Computed values

| Formula | Space group | Theory | Result |
|---|---|---|---|
| Cu3AgPd5 | I-4m2 | PET-OMAD-S (machine-learned potential) | volume of the unit cell 283.9 Å³; number of formula units Z 2 |
| Sn3Si3P8 | P-6 | GGA-PBEsol | volume of the unit cell 344.7 Å³; number of formula units Z 1 |
| sodium titanium disulfide | R-3m | LDA | volume of the unit cell (hexagonal axes) 202.7 Å³; number of formula units Z 3 |
| Ir3CuAl4 | P4/mmm | r2SCAN+SOC | volume of the unit cell 106.6 Å³; number of atoms in the cell 8 |
| KMnCl3 | Pm-3m | PBEsol+U | volume of the unit cell (5 atoms) 125.7 Å³ |
| Be2TaVC2 | P-6m2 | GGA-PBEsol | volume of the unit cell 51.33 Å³; number of atoms in the cell 6 |
| FrPaO3 | Pm-3m | r²SCAN | volume of the unit cell (5 atoms) 88.65 Å³ |
| KFe2F6 | C2/m | r2SCAN+rVV10 | volume of the unit cell 272.0 Å³; number of formula units Z 2 |